{"formula": "Nb₂MoO₈", "sg": "Cmm2, #35", "xc": "v2-sregTM", "onset of the high-absorption region (α ≥ 10/μm) [eV]": 2.723, "reflectance at 589 nm [%]": 22.70, "optical constant n at 589 nm": 2.820, "imaginary refractive index (589 nm)": 0.004, "optical constant n at 193 nm": 1.490, "imaginary refractive index (193 nm)": 0.979}
{"formula": "YCuW₂O₈", "sg": "P-1, #2", "xc": "GW (G0W0 from r2SCAN)", "onset of the high-absorption region (α ≥ 10/μm) [eV]": 2.883, "reflectance at 589 nm [%]": 17.31, "optical constant n at 589 nm": 2.425, "imaginary refractive index (589 nm)": 0.000, "optical constant n at 193 nm": 2.649, "imaginary refractive index (193 nm)": 1.311}
{"formula": "chalcopyrite MgSiAs₂", "case": "-1.5% biaxial strain in the (100) plane", "xc": "HLE17", "onset of the high-absorption region (α ≥ 10/μm) [eV]": 2.659, "reflectance at 589 nm [%]": 29.12, "optical constant n at 589 nm": 3.344, "imaginary refractive index (589 nm)": 0.037, "optical constant n at 193 nm": 1.735, "imaginary refractive index (193 nm)": 2.395}
{"formula": "CsAg₂CdF₅", "sg": "Immm, #71", "xc": "DFT-PBEsol", "onset of the high-absorption region (α ≥ 10/μm) [eV]": 4.036, "reflectance at 589 nm [%]": 9.028, "optical constant n at 589 nm": 1.854, "imaginary refractive index (589 nm)": 0.080, "optical constant n at 193 nm": 1.787, "imaginary refractive index (193 nm)": 0.510}
{"formula": "Sr₂Mg₂SiGe", "sg": "Pmc2₁, #26", "case": "on the lattice of Ba2Mg2SiGe", "xc": "DFT-r2SCAN", "onset of the high-absorption region (α ≥ 10/μm) [eV]": 1.368, "reflectance at 589 nm [%]": 54.32, "optical constant n at 589 nm": 4.829, "imaginary refractive index (589 nm)": 2.883, "optical constant n at 193 nm": 0.700, "imaginary refractive index (193 nm)": 1.646}
{"formula": "Mg₂GeO₄", "sg": "I4/mmm, #139", "xc": "DD-RSH-CAM", "onset of the high-absorption region (α ≥ 10/μm) [eV]": 7.622, "reflectance at 589 nm [%]": 6.507, "optical constant n at 589 nm": 1.685, "imaginary refractive index (589 nm)": 0.000, "optical constant n at 193 nm": 1.897, "imaginary refractive index (193 nm)": 0.002, "observed": "Mg2GeO4 (spinel, Fd-3m): refractive index = 1.768 (at 589 nm)"}
{"formula": "ordered Si₁.₅Ge₀.₅C₃", "sg": "Cm, #8", "xc": "mTASK", "onset of the high-absorption region (α ≥ 10/μm) [eV]": 4.201, "reflectance at 589 nm [%]": 21.18, "optical constant n at 589 nm": 2.705, "imaginary refractive index (589 nm)": 0.029, "optical constant n at 193 nm": 3.420, "imaginary refractive index (193 nm)": 0.953}
{"formula": "CdTiSi₂O₇", "sg": "C2, #5", "xc": "DFT-HSE06", "onset of the high-absorption region (α ≥ 10/μm) [eV]": 4.891, "reflectance at 589 nm [%]": 9.534, "optical constant n at 589 nm": 1.893, "imaginary refractive index (589 nm)": 0.000, "optical constant n at 193 nm": 1.751, "imaginary refractive index (193 nm)": 0.625}